{"compound": "Sc-Pd-In compound Sc3Pd4In4", "space_group": "Immm", "method": "DFT (r2SCAN)", "unscreened plasma frequency [eV]": 3.47, "rms band velocity at the Fermi level [×10⁵ m/s]": 4.66, "ρ·λ [×10⁻¹⁶ Ω m²]": 21.1, "lowest plasma frequency ω_p [eV]": 2.54, "Drude plasma energy (maximum over directions) [eV]": 4.36, "ρ × λ (best axis) [×10⁻¹⁶ Ω m²]": 12.3}
{"compound": "Ti-Co-In compound Ti2Co3In", "space_group": "P4/mmm", "method": "DFT (r2SCAN)", "number of 5p electrons per indium atom in filled states": 2.6, "mean energy of the filled indium 5p states measured from the Fermi level [eV]": -3.75}
{"compound": "NbMoIr2", "space_group": "P4/mmm", "method": "DFT (r2SCAN)", "bulk modulus B_0 [GPa]": 303}
{"compound": "WN(0001) [P-6m2] on a CaF2(111) [Fm-3m] substrate", "method": "r2SCAN+rVV10", "remark": "this method failed a lab check: work of separation", "work of separation per unit area [J/m2]": 0.784}
{"compound": "PtRuO4 (platinum ruthenium oxide)", "space_group": "P21/c", "method": "r2SCAN shifted to the HSE06 gap", "calculated excess of the optical onset over the energy gap [eV]": 0.25, "photon energy at which the direct absorption coefficient reaches 10 μm⁻¹ [eV]": 2.10, "direct absorption coefficient at 589 nm [per μm]": 10, "photovoltaic efficiency limit of a 0.5 μm film from direct optical transitions [%]": 21.7}
{"compound": "CuMnZrS4 (copper manganese zirconium sulfide)", "space_group": "Imma", "method": "DFT (r2SCAN)", "mean atomic volume [Å³/atom]": 19.2}
{"compound": "Ti-Nb-Ga compound TiNbGa2", "space_group": "Amm2", "method": "DFT (r2SCAN)", "unscreened plasma frequency [eV]": 3.88, "rms band velocity at the Fermi level [×10⁵ m/s]": 4.03, "ρ·λ [×10⁻¹⁶ Ω m²]": 13.7, "lowest plasma frequency ω_p [eV]": 3.70, "Drude plasma energy (maximum over directions) [eV]": 4.19, "ρ × λ (best axis) [×10⁻¹⁶ Ω m²]": 12.0}
{"compound": "Ba6As2NS", "space_group": "P21/c", "method": "r2SCAN+rVV10", "μ_0M_s [T]": 0.033, "DOS spin polarization at E_F [%]": 89}